{"formula": "Y7Pd2S2", "sg": "Imm2, #44", "xc": "r²SCAN", "unit-cell volume (Z = 2) [Å³]": 544.5}